Calculated properties

HSE06 gives cubic Al1 O2 Tl1 [Fd-3m, #227] a net magnetic moment of 0.00 μB per formula unit.